DFT results

compound, symmetry, theory, result
CuVO2, C2/m, r2SCAN meta-GGA, calculated density 5.55 g/cm³; decomposition energy ΔE_d (compound minus competing phases) 119 meV atom⁻¹; E_coh per atom 5.42 eV per atom
Li7 Pt2 Tm1, P6/mmm, r2SCAN meta-GGA, calculated density 5.87 g/cm³; density of states at the Fermi level 0.344 per eV per atom
ScSeBr, Pmmn, rev-vdW-DF2, calculated density 4.24 g/cm³; decomposition energy ΔE_d (compound minus competing phases) 4 meV atom⁻¹
Au1 Mn4 Pd1, P4/mmm, r2SCAN meta-GGA, calculated density 9.51 g/cm³; E_coh per atom 3.74 eV per atom; density of states at the Fermi level 0.584 per eV per atom